First-principles data

| compound | symmetry | case | theory | remark | result |
|---|---|---|---|---|---|
| K2Li4BiSb | Pmm2 | - | r2SCAN+rVV10 | - | mean net atomic charge of K from Bader analysis 0.74 e; mean net atomic charge of Li from Bader analysis 0.85 e; mean net atomic charge of Bi from Bader analysis -2.42 e; mean net atomic charge of Sb from Bader analysis -2.47 e |
| hexagonal NbIrGa | P-6m2, #187 | - | r²SCAN | - | volume 15.4 A^3/atom |
| AgB2PO6 | C2/c | - | r2SCAN+rVV10 | - | volume 11.1 A^3/atom |
| AlGaN2(000-1) contacted by Pd2Ga | - | - | r²SCAN | - | interfacial energy σ 2.17 J/m² |
| orthorhombic PbIBr (lead bromide iodide) | Pnma, #62 | O incorporated on the Br sublattice (O_Br), in the growth that favours it most | r2SCAN+rVV10 with HSE06 band edges | - | formation energy at the VBM for charge state +1 1.16 eV; formation energy at the VBM for charge state -1 2.48 eV |
| trigonal Sn3Ge8Si | P3m1, #156 | +2.25% shear strain between [11-20] and [0001] | PET-MAD-S 1.6 (machine-learned potential) | without LO-TO splitting | ω_max(Γ) 379 cm-1 |
| tetragonal InGe2TaO8 | I-4m2, #119 | - | r²SCAN | - | convex hull distance ΔE_hull 92 meV per atom; cohesive energy of the solid 5.54 eV/atom; mass density 6.91 g/cm3; formation energy per atom including spin-orbit coupling -2.130 eV/atom |
| rhombohedral Sc4Pd2AuZn | R-3m, #166 | - | r²SCAN | - | wavelength at the reflectance minimum 460 nm; reflectance R(λ_dip) 25 % |